Q: What does GGA-PBEsol give for CaAl2Si2-type BaMg2As2 (P-3m1)?
A: The unit cell volume (5 atoms) is 132.1 Å³.

Task: estimate the MEAM (force field) result for MnFe3Co (I4mm).
Answer: cell volume 117.9 Å³ and number of formula units Z 2

Task: estimate the GGA-PBEsol result for NaCl-type sodium bromide.
Answer: cell volume (8 atoms) 208.6 Å³ and volume per atom 26.07 Å³

Q: What does HSE06 hybrid DFT give for Ge3SSeTe (Cm)?
A: The cell volume (Z = 2) is 289.4 Å³ and the volume per atom is 24.11 Å³.

Task: estimate the r2SCAN meta-GGA result for monoclinic Pd$_{6}$Au$_{2}$Al (C2/m).
Answer: unit cell volume 275.6 Å³ and number of formula units Z 2

Task: estimate the MACE-MPA-0 (machine-learned potential) result for tetragonal K$_{2}$NaNbO$_{4}$ (I$\bar{4}$).
Answer: conventional cell volume 321.1 Å³ and number of formula units Z 2

Task: estimate the r2SCAN+rVV10 result for rhombohedral ZnInAsTe (R3m).
Answer: cell volume V (hexagonal axes, 12 atoms) 338.2 Å³

Task: estimate the vdW-DF-C09 result for orthorhombic Mg$_{3}$Zn$_{2}$Se$_{2}$Te$_{3}$ (Imm2).
Answer: conventional cell volume (20 atoms) 571.9 Å³ and volume per atom 28.60 Å³

Q: What does r2SCAN meta-GGA give for YScAl2O6 (Pmn21)?
A: The cell volume (20 atoms) is 195.2 Å³.

Task: estimate the MACE-MPA-0 (machine-learned potential) result for orthorhombic KAuS (Cmcm) (remark: doubtful: it relaxed to a cell whose proportions differ from the given one's by over 8%).
Answer: unit cell volume (12 atoms) 361.7 Å³ and volume per atom 30.14 Å³

Q: What does GGA-PBEsol give for monoclinic Ag$_{2}$In$_{2}$Si (Cm)?
A: The volume of the conventional unit cell (Z = 2) is 195.5 Å³.

Q: What does r2SCAN meta-GGA give for monoclinic Dy$_{4}$Ni$_{2}$InGe$_{4}$ (C2/m)?
A: The unit cell volume (22 atoms) is 431.6 Å³ and the volume per atom is 19.62 Å³.